Computed values

Boltzmann equation in PET-MAD, on a structure that the potential relaxed and DFT didn't predicts that Cu3NbTeSe3 (R3m) (temperature: 300) has a mean lattice thermal conductivity κL at 300 K (BTE, machine learning potential) of 5.31 W/m-K, a lattice thermal conductivity along the most conductive direction at 300 K from the Boltzmann transport equation with a machine-learned potential of 5.32 W/m-K, a lattice contribution to the thermal conductivity at 300 K, minimized over direction (Boltzmann equation, ML interatomic potential) of 5.30 W/m-K, a lattice thermal conductivity anisotropy ratio κ_max/κ_min at 300 K (BTE, machine-learned potential) of 1.00, an orientation-averaged phonon thermal conductivity at 300 K excluding phonon-isotope scattering (BTE with MLIP force constants) of 5.39 W/m-K and an average fractional linewidth Γ/ω at T = 300 K from the phonon BTE with an ML potential of 1.44 %.